Calculated properties

crystal  space group  theory  cell volume V [Å³]  number of formula units Z  volume per atom [Å³]
Mg3Zn5O8  Pm, monoclinic  r²SCAN  189.4  1  11.84